Computed values

Compound  Space group  Method  Remark  Energy above the convex hull [meV atom⁻¹]  ρ [g/cc]
CsNdS4  P4/nbm, No. 125  r2SCAN+rVV10  4f levels left out  10  4.22